Calculated properties

Calculations on Pb2BiSbO8 (space group Cmmm) with r²SCAN yield a mean electron mass of 0.64 m_e.

With r2SCAN+rVV10, we obtain for cesium europium bromide (CsEuBr₃) (space group Pnma) a mean electron mass of 0.37 m_e.

Calculations on Cd₃ZnSTe₃ (space group P3m1) with r²SCAN yield a mean electron mass of 0.12 m_e.

Calculations on magnesium fluorosilicate (MgSiF₆) (space group P3̄1c) with r²SCAN yield a mean electron mass of 0.56 m_e.

With r²SCAN, we obtain for KGeH₂F₈ (space group P1̄) a mean electron mass of 19.00 m_e.

With r²SCAN, we obtain for K2LiAlH6 (space group R-3m) a mean electron mass of 0.46 m_e.

With r2SCAN+rVV10, we obtain for copper aluminum ditelluride (CuAlTe₂) (space group I4̄2d) a mean electron mass of 0.41 m_e.

Calculations on niobium pentaiodide (NbI₅) (space group P1̄) (at 4 GPa) with rev-vdW-DF2 (remark: doubtful) yield a mean electron mass of 1.41 m_e.

Calculations on Fr₂PoCl₆ (space group Fm3̄m) with r2SCAN+rVV10 yield a mean electron mass of 0.70 m_e.

With r²SCAN, we obtain for Li₂PdH₄ (space group I4/mmm) a mean electron mass of 0.36 m_e.

With PBEsol+U, we obtain for silver aluminium sulfide (AgAlS₂) (space group R3̄m) a mean electron mass of 0.39 m_e.

With PBEsol, we obtain for BaScGeF (space group P4/nmm) a mean electron mass of 2.31 m_e.

With r2SCAN+rVV10, we obtain for NaCaLuH6 (space group P-6) a mean electron mass of 1.05 m_e.

Calculations on Bi₃Mn₂O₇ (space group Cm) with r2SCAN+U yield a mean electron mass of 1.10 m_e.

With r2SCAN+rVV10, we obtain for Ba₂Cu₂USe₅ (space group C2/m) a mean electron mass of 5.60 m_e.

Calculations on C₆H₁₂N₂Te₄Sn (space group C2/c) with r2SCAN+rVV10 (remark: doubtful) yield a mean electron mass of 1.60 m_e.